DFT results

crystal, symmetry, theory, ρ_RPA [g/cm^3]
Ba4InNbO8, Cmmm, derived from the RPA on the volume (on PBEsol's orbitals), 6.36